Computed values

Q: What does r2SCAN meta-GGA give for Mn<sub>2</sub>AgAu<sub>8</sub> (space group C2/m)?
A: The bulk modulus is 135 GPa.

Task: estimate the PET-MAD-S 1.6+D3(BJ) (machine-learned potential) result for Cs<sub>2</sub>ZnI<sub>4</sub> (space group P2<sub>1</sub>/m).
Answer: bulk modulus 10 GPa

Q: What does r2SCAN+rVV10 give for Tl<sub>4</sub>ZrTe<sub>4</sub> (space group R-3)?
A: The bulk modulus is 16 GPa.

Q: What does r2SCAN meta-GGA give for BaRh<sub>2</sub>P<sub>4</sub> (space group I4/mmm)?
A: The bulk modulus is 119 GPa.

Q: What does r2SCAN meta-GGA give for TaRh<sub>6</sub>Zn<sub>5</sub> (space group Cmmm)?
A: The bulk modulus is 206 GPa.

Task: estimate the PET-OMat-S+D3(BJ) (machine-learned potential) result for I<sub>3</sub>BrCl<sub>4</sub> (space group Pm).
Answer: bulk modulus 9 GPa

Q: What does r2SCAN meta-GGA give for CdO (space group Fm-3m)?
A: The bulk modulus is 150 GPa.
In experiments on it, the bulk modulus is 148 GPa (monteponite, isothermal).

Task: estimate the r2SCAN+rVV10 result for CaSb<sub>3</sub>Se<sub>6</sub> (space group P2<sub>1</sub>/m).
Answer: bulk modulus 34 GPa

Task: estimate the r2SCAN meta-GGA result for stannite Cu<sub>2</sub>CdGeSe<sub>4</sub> (space group I-42m).
Answer: bulk modulus 64 GPa

Q: What does r2SCAN meta-GGA give for Sr<sub>2</sub>Rh<sub>3</sub>Sb (space group P6<sub>3</sub>/mmc)?
A: The bulk modulus is 103 GPa.

Task: estimate the r2SCAN+rVV10 result for C<sub>8</sub>H<sub>10</sub>FeN<sub>4</sub>O<sub>6</sub>S<sub>2</sub> (space group P-1).
Answer: bulk modulus 33 GPa

Task: estimate the r2SCAN meta-GGA result for Cr<sub>3</sub>FeAs<sub>4</sub> (space group P2/m).
Answer: bulk modulus 100 GPa

Q: What does r2SCAN meta-GGA give for Pd16Se7 (space group I-43m)?
A: The bulk modulus is 127 GPa.

Q: What does r2SCAN meta-GGA give for Sc2Al (space group P63/mmc)?
A: The bulk modulus is 74 GPa.

Task: estimate the r2SCAN meta-GGA result for TiTaO<sub>3</sub>N (space group P2<sub>1</sub>2<sub>1</sub>2<sub>1</sub>).
Answer: bulk modulus 265 GPa

Task: estimate the r2SCAN meta-GGA result for La<sub>2</sub>Al<sub>3</sub>Si (space group Pmm2).
Answer: bulk modulus 72 GPa